Simulation summary

At the r2SCAN level, the (010) O1 Sc4 surface (space group Cmce) (top layer Sc, then Sc and O) shows a work function φ of 3.49 eV. At the r2SCAN level, the (10-10) hexagonal tungsten disilicide surface (space group P6$_2$22) (top layer a half-occupied layer of Si, then W) shows a work function φ of 4.58 eV. Experiment gives WSi2 (I4/mmm) a work function of 4.7 eV (approximate mid-value of reported values). At the r2SCAN+rVV10 level, the (110) Ca1 Hf3 S6 surface (space group I4$_1$/amd) shows a work function φ of 3.51 eV. At the r2SCAN level, the (100) B1 Mn1 W1 surface (space group Fmmm) shows a work function φ of 5.01 eV. According to r2SCAN, the (100) Ca2 Fe1 Ge4 Ni3 surface (space group P-4m2) (top layer CaFeNiGe$_2$, then CaNi$_2$Ge$_2$) has a work function φ of 3.99 eV. According to r2SCAN, the (001) Ba1 Pt1 Si3 surface (space group I4mm) (top layer Ba, then Si) has a work function φ of 2.01 eV. According to r2SCAN, the (201) Cu1 Sb1 Te1 surface (space group Pnma) has a work function φ of 4.52 eV. At the r2SCAN level, the (11-21) In1 La1 Pd1 surface (space group P-62m) (top layer a half-occupied layer of PdIn, then La) shows a work function φ of 3.43 eV.